Computed values

[r²SCAN] Sc3Fe2Ga6 in Pnma, no. 62: resistivity times mean free path along worst axis = 71.8 ×10⁻¹⁶ Ω m²
[r²SCAN] Ta4NbGeB2 in I4/mcm, no. 140: resistivity times mean free path along worst axis = 23.5 ×10⁻¹⁶ Ω m²
[r²SCAN] NiIrSi2 in Pmc21, no. 26: resistivity times mean free path along worst axis = 37.9 ×10⁻¹⁶ Ω m²
[r²SCAN] Zr10C9 in C2/c, no. 15: resistivity times mean free path along worst axis = 45.8 ×10⁻¹⁶ Ω m²
[r²SCAN] Pt3Sn2Bi in Cmcm, no. 63: resistivity times mean free path along worst axis = 19.9 ×10⁻¹⁶ Ω m²
[r²SCAN] ScHf2Zr4 in R-3m, no. 166: resistivity times mean free path along worst axis = 28.0 ×10⁻¹⁶ Ω m²
[r²SCAN] MnIrGa in Pnma, no. 62: resistivity times mean free path along worst axis = 47.8 ×10⁻¹⁶ Ω m²
[r2SCAN+rVV10] gallium bismuthide (GaBi) in Fmmm, no. 69: resistivity times mean free path along worst axis = 13.4 ×10⁻¹⁶ Ω m²